{"formula": "Y₄SbAsTe₂", "sg": "No. 10", "xc": "r2SCAN+rVV10", "L* value": 59, "a*": -2, "b* (CIELAB color)": -7, "CIELAB chroma C*": 7}
{"formula": "AgScY₂", "sg": "No. 44", "xc": "r²SCAN", "width of the hyperbolic region [eV]": 0.00, "average interband ε₂ between 800 and 2500 nm": 33}
{"formula": "Hg-1212 (Hg-1212)", "case": "T/K = 300", "xc": "r²SCAN", "50% quantile of the κ_L-weighted phonon frequency distribution for a 100 nm grain size [cm-1]": 113, "90% quantile of the κ_L-weighted phonon frequency distribution for a 100 nm grain size [cm-1]": 337}
{"formula": "HfAs₈O₁₈", "sg": "No. 15", "xc": "r²SCAN", "first-neighbor distance r(As–O) [Å]": 1.66, "first-neighbor distance r(Hf–O) [Å]": 2.16}
{"formula": "Ga₅Au₃La₂", "sg": "No. 72", "xc": "r²SCAN", "first-neighbor distance r(Au–Ga) [Å]": 2.52, "first-neighbor distance r(La–Ga) [Å]": 3.29}
{"formula": "Rh₃La₆P", "sg": "No. 11", "xc": "r²SCAN", "first-neighbor distance r(La–Rh) [Å]": 2.75, "first-neighbor distance r(La–P) [Å]": 3.05}
{"formula": "Y3Au4Sn4", "sg": "Immm", "xc": "r²SCAN", "Fermi-level DOS projected onto Y 4d orbitals (per eV per Y atom)": 0.35, "Fermi-level DOS projected onto Au 5d orbitals (per eV per Au atom)": 0.054, "Fermi-level DOS projected onto Sn 5s orbitals (per eV per Sn atom)": 0.019, "Fermi-level DOS projected onto Sn 5p orbitals (per eV per Sn atom)": 0.14}
{"formula": "Hf₀.₆₃Zr₀.₃₇Se₂", "sg": "No. 164", "case": "disordered solid solution", "xc": "r2SCAN+rVV10", "mean atomic volume [A^3/atom]": 25.4}
{"formula": "SrPt4As6", "sg": "C2/c", "case": "Si substituting for As (site 2 of 3), 1 in 24", "xc": "N12", "remark": "doubtful: it includes the strain energy of another functional's geometry", "substitution energy E_sub [eV]": 0.51}
{"formula": "amorphous Si₁₀B₄₂C₄₈ (at.%, 2.847 g/cm3)", "xc": "r2SCAN+rVV10", "remark": "a learned potential made the glass; the glass is under strong stress", "scalar pressure P [GPa]": 12.2}
{"formula": "ordered W₀.₅Mo₀.₅Se₂", "sg": "No. 187", "case": "native molybdenum interstitial, growth conditions giving the lowest defect formation energy", "xc": "r2SCAN+rVV10 with HSE06 band edges", "remark": "further charges may be stable", "formation energy with the Fermi level at midgap [eV]": 4.25}
{"formula": "TlNaCsPO₄", "sg": "No. 82", "xc": "WC", "mean atomic volume [A^3/atom]": 17.4}
{"formula": "CaRbGeBr₅", "sg": "No. 15", "xc": "r2SCAN+rVV10", "mean atomic volume [A^3/atom]": 35.3}
{"formula": "CH₅NTeZn", "sg": "No. 61", "xc": "r2SCAN+rVV10", "zz component of the N electric-field-gradient tensor in its principal axis system [×10²¹ V/m²]": -6.22, "asymmetry parameter of the electric field gradient at N": 0.39, "size of the N NMR quadrupolar coupling C_Q [MHz]": 3.07, "highest NQR transition frequency for N [MHz]": 2.61, "zz component of the Zn electric-field-gradient tensor in its principal axis system [×10²¹ V/m²]": 0.94, "asymmetry parameter of the electric field gradient at Zn": 0.54}
{"formula": "Ti₄CN", "sg": "No. 65", "xc": "PBEsol", "mean atomic volume [A^3/atom]": 12.4}
{"formula": "Ti₄AlS₈", "sg": "No. 216", "xc": "r²SCAN", "first-neighbor distance r(Al–S) [Å]": 2.27, "first-neighbor distance r(Ti–S) [Å]": 2.37}
{"formula": "Cs2MgF4", "sg": "I4/mmm", "xc": "r2SCAN with spin–orbit coupling", "bandgap (r2SCAN, SOC included) [eV]": 7.30}
{"formula": "crystalline NbAlC₂ on an amorphous Al₂O₃ substrate, with 2 interfacial O atoms per nm²", "xc": "r2SCAN with HSE06 band edges", "remark": "a learned potential made the glass; doubtful", "Schottky barrier Φ_p [eV]": 4.726}
{"formula": "MoW₂NbS₈", "sg": "No. 156", "case": "under uniaxial strain of -1.2% in the [11̄00] direction", "xc": "r²SCAN", "density of electronic states g(E) within roughly 0.4 eV on either side of the Fermi level [states/eV per atom]": 0.194}
{"formula": "SnInZn₄Zr₆", "sg": "No. 139", "xc": "optB86b-vdW", "density of electronic states g(E) within roughly 0.4 eV on either side of the Fermi level [states/eV per atom]": 0.776}
{"formula": "ABW-type AlRbSiO₄", "case": "aluminum-on-silicon antisite", "xc": "r2SCAN with HSE06 band edges", "remark": "further charges may be stable", "free-to-bound emission linewidth at 300 K (electron capture in charge state 0) [eV]": 0.80}
{"formula": "Fm-3m NbN(100) on P6322 CaTa4O11(10-12)", "xc": "r2SCAN+rVV10", "shortest interatomic distance across the interface [Å]": 2.00, "dipole potential step across the interface [eV]": -1.11}
{"formula": "CeSb₃S₆", "sg": "No. 11", "xc": "r2SCAN+rVV10", "net magnetization [Bohr magnetons per atom]": 0.10}
{"formula": "hexagonal La2O3", "sg": "P-3m1", "case": "Sr on La's site next to Y on La's site", "xc": "HSE06", "binding energy E_b (Fermi level in the middle of the gap, energy released on pairing) [eV]": 0.01, "binding energy E_b (neutral pair from neutral constituents, energy released on pairing) [eV]": 0.17}